formula	symmetry	functional	remark	E_mix (ref. Mg3SnSSe3 and Mg3SnSTe3, both Cm) [meV atom⁻¹]
Mg3SnSTeSe2	Cm	LDA (VWN)	doubtful: it includes the strain energy of another functional's geometry	14.08